First-principles data

Formula & Space group & Functional & Refractive index at 589 nm (at 9° from b) & Refractive index at 589 nm (at 17° from c) & Refractive index at 589 nm (at 28° from a) \\
\hline
CaNiO$_8$P$_2$Sr & P$\bar{1}$ & r2SCAN+U shifted to the HSE06 gap & 1.68 & 1.70 & 1.71 \\